Calculated properties

GaBN2 (P-4m2); DFT-LDA (remark: doubtful: the cell and its end members may not have kept one structure); formation energy referenced to the F-43m phases of BN and GaN: 357.7 meV atom⁻¹